Ti$_{2}$TaSiGe$_{5}$ (C2) by HSE06 hybrid DFT -> unit cell volume 277.3 Å³, number of atoms in the cell 18